Calculations on Fe2NiIrPt [Cm] with r2SCAN meta-GGA yield a cell volume V of 131.8 Å³, a number of formula units Z of 2 and a volume per atom of 13.18 Å³.
Calculations on CrGa31Sb24As8 [Cm] with r²SCAN+rVV10 yield a unit cell volume (Z = 2) of 3438 Å³.
Calculations on SrCu2O2 [I41/amd] with B3LYP yield a volume of the conventional unit cell (20 atoms) of 309.4 Å³.
Calculations on ZnAl2GeN4 [Pmn21] with HSE06 hybrid DFT yield a cell volume V (Z = 2) of 173.8 Å³.
With DFT (PBE), we obtain for D022 TiAl3 [I4/mmm] a volume of the conventional unit cell of 127.5 Å³, a number of atoms in the cell of 8 and a volume per atom of 15.94 Å³.
With r²SCAN+rVV10, we obtain for Tl2Te3 [C2/c] a unit cell volume of 667.2 Å³ and a number of formula units Z of 4.
Calculations on TaW4C5 [P-6m2] with SevenNet-l3i5 (machine-learned potential) yield a unit cell volume of 106.8 Å³ and a number of formula units Z of 1.
Calculations on PdPt3Ge2Si2 [Pm] with DFT (PBEsol) yield a conventional cell volume of 247.3 Å³ and a number of atoms in the cell of 16.
Calculations on CsAlTeSe [Immm] with r2SCAN meta-GGA yield a unit-cell volume of 616.2 Å³ and a number of formula units Z of 4.
With DFT-LDA, we obtain for MoWSe4 [P-6m2] a volume of the unit cell of 117.3 Å³ and a number of formula units Z of 1.
With r2SCAN meta-GGA, we obtain for SnS2 [P42/mnm] a volume of the unit cell of 141.1 Å³, a number of atoms in the cell of 6 and a volume per atom of 23.51 Å³.
With r²SCAN+rVV10, we obtain for α-CaH2 a cell volume V (12 atoms) of 140.0 Å³ and a volume per atom of 11.67 Å³.
Calculations on Tl4HgPu3O12 [Im-3m] with r2SCAN meta-GGA yield a cell volume (40 atoms) of 636.4 Å³.
Calculations on CaSnO3 [R-3] with MACE-MPA-0 (machine-learned potential) yield a unit-cell volume (hexagonal axes, 30 atoms) of 415.6 Å³.
Calculations on K3H2Cl [P-3m1] with r2SCAN meta-GGA yield a unit cell volume (Z = 1) of 154.5 Å³.
With SevenNet-l3i5 (machine-learned potential), we obtain for SrMgInAl2 [Imm2] a unit cell volume (Z = 2) of 250.7 Å³.